1. Y3Au3Sb4 in I-43d, temperature: 600, bands: hse06, carriers: holes, doping: 19: strained cells' levels (r2SCAN, without spin-orbit coupling) DP constant for holes 0.9 eV
2. C3H7FeN2O2S in P-1: r2SCAN+rVV10 n(N 2p) per atom summed over filled states 2.9, occupied N 2p band center relative to the valence band maximum -6.60 eV, n(H 1s) per atom summed over filled states 0.7, occupied H 1s band center relative to the valence band maximum -5.37 eV, n(S 3p) per atom summed over filled states 4.2, occupied S 3p band center relative to the valence band maximum -3.36 eV